Simulation summary

r²SCAN predicts that the scandium zirconium telluride ScZr4Te8 [R-3m] has a spin polarisation of the current, negative for the minority spin of 0.00 %, a lowest plasma frequency of any direction of 2.01 eV, a highest plasma frequency of any direction of 3.54 eV, a resistivity times mean free path of 26.4 10⁻¹⁶ Ω m², a resistivity times mean free path, along the best axis of 20.3 10⁻¹⁶ Ω m² and a resistivity times mean free path, along the worst axis of 65.0 10⁻¹⁶ Ω m².

r2SCAN+rVV10 with HSE06 band edges predicts that interstitial oxygen (O_i) in stibioclaudetite (SbAsO3) [P2_1/c] has a zero phonon line (electron capture at charge +1) of 3.94 eV, a relaxation energy (electron capture at charge +1) of 1.10 eV, a mean phonon energy (electron capture at charge +1) of 63 meV, a classical barrier to nonradiative capture (electron capture at charge +1) of 1.81 eV, an emission peak if radiative (electron capture at charge +1) of 2.83 eV and an emission width at 300 K (electron capture at charge +1) of 0.68 eV.

r²SCAN gives the Sr-Mg-Ir compound SrMg5Ir2 [Immm] a volume of 22.1 Å³ per atom.

SOGGA predicts that V2CN [Amm2] (on the lattice of Ta2CN) has a density of states within about 0.4 eV of the Fermi level of 0.586 states/eV per atom.

r2SCAN+rVV10 gives Rb6Pd3Br4Cl8 [Amm2] an electron mass (along c) of 0.66 m_e, an electron mass (along b) of 0.82 m_e and an electron mass (along a) of 10 m_e.

optPBE-vdW predicts that BrI [Cmcm] (under biaxial strain of -1% in the (001) plane) (remark: doubtful: it relaxed to a cell whose proportions differ from the given one's by over 8%) has a computed smallest direct gap of 1.252 eV.

r2SCAN+U predicts that the manganese oxide Mn5O8 [C2/m] has a computed least direct gap of 1.53 eV.

r2SCAN+rVV10 gives the Sr-Ir-Cu compound Sr2IrCu [R3m] a bulk modulus of 32 GPa.

r2SCAN+SOC gives C2H3O7PU [P2_1/c] a r2SCAN gap with the coupling of 2.26 eV.

r²SCAN predicts that the Au-Zn-Ga compound Au3Zn4Ga [P4/mmm] has a reflectance (450 nm) of 76 %, a reflectance (550 nm) of 75 %, a reflectance (633 nm) of 75 % and a reflectance (650 nm) of 74 %.

r2SCAN+rVV10 gives the rubidium potassium copper bromide RbKCuBr4 [P2_1/m] a formation energy of -1.30 eV per atom.

r²SCAN gives the vanadium chromium silicide V6CrSi [Pm-3] a states at the Fermi level per eV per atom of its element (V 3d) of 0.58, a states at the Fermi level per eV per atom of its element (Cr 3d) of 0.26 and a states at the Fermi level per eV per atom of its element (Si 3p) of 0.044.

r2SCAN+rVV10 gives Pm2TeS2 [P-3m1] an electron mass (in the ab plane) of 0.49 m_e and an electron mass (along c) of 0.82 m_e.

HSEsol predicts that In5Al3PSb7 [Pmm2] (on the lattice of Ga5Al3PSb7) has a computed band gap of 0.90 eV.

r²SCAN predicts that YFe2Co2 [I4/mmm] has a resistivity times mean free path along worst axis of 14.3 ×10⁻¹⁶ Ω m² and a spin polarisation of current of 42 %.

Experiment gives Cr(OH)3 (amorphous) a density of 2.9 g/cm³. r2SCAN+U gives Cr(OH)3 [R-3] an energy above hull of 0.0 meV/atom and a density of 3.30 g/cm³.

HSE predicts that the copper zinc aluminum sulfide CuZn2AlS4 [I-4] has a computed band gap of 3.05 eV.

r²SCAN gives the rhodium iridium silicide RhIr3Si2 [Pmc2_1] a nearest neighbours (Ir–Si) of 2.40 Å and a nearest neighbours (Rh–Si) of 2.47 Å.

r²SCAN gives Y2RhIrSi4 [Amm2] a bulk modulus of 137 GPa.

r²SCAN predicts that MgIr2O6 [P42/mnm] has a states at the Fermi level of 0.22 per eV per atom.

r²SCAN predicts that the Ca-Y-Rh-Pt compound CaYRhPt [P4mm] has an interband ε2 (3 eV) of 6.4 and an interband ε2 (5 eV) of 8.9.

dielectric-dependent PBE0 predicts that an a-Ti0.7Sn0.3O2/4H-SiC stack (remark: a learned potential made the glass) has a computed insulator gap of 4.775 eV.

r2SCAN+U gives CoTe2O5 [Pnma] a distance to the next valence band of its spin of 0.00 eV.

r2SCAN+D4 gives Sb2Se2S [R-3m] an exfoliation energy of 16.3 meV/Å², a depth of a free layer's highest filled level below the vacuum's of 5.566 eV, a net moment of a free layer of 0 μB per nm², a computed excess of a free layer's least direct gap over its band gap of 0.20 eV and a computed excess of a free layer's band gap over the crystal's of 0.60 eV.